First-principles data

According to r2SCAN, GeSi5N8 (space group Pm) has a unit cell volume of 149.9 Å³, a number of atoms in the cell of 14 and a volume per atom of 10.71 Å³. According to r2SCAN, Au2 Tc1 Tl5 (space group No. 150) has a unit cell volume (72 atoms) of 1882 Å³ and a volume per atom of 26.14 Å³. According to PBEsol, Ru2Ir2Co (space group R3m) has a unit-cell volume (hexagonal axes) of 197.5 Å³ and a number of formula units Z of 3. According to rev-vdW-DF2, Br2 Cl4 Zr3 (space group No. 156) has a unit cell volume (Z = 1) of 208.1 Å³. According to r2SCAN, Ba2 O6 Ta1 Ti1 (space group No. 225) has a unit cell volume of 532.9 Å³ and a number of formula units Z of 4. According to PBE, Li1 O3 Ta1 (space group No. 62) has a cell volume V of 214.7 Å³ and a number of atoms in the cell of 20. At the r²SCAN+D4 level, (CH3OCl)(HCl) (space group P21) shows a conventional cell volume (Z = 2) of 217.6 Å³ and a volume per atom of 13.60 Å³. At the PBE level, HfSi (space group Cmmm) shows a cell volume of 70.66 Å³, a number of atoms in the cell of 4 and a volume per atom of 17.67 Å³.